First-principles data

PtSi (space group Cmcm, no. 63) by DFT (PBEsol) → unit cell volume (8 atoms) 123.6 Å³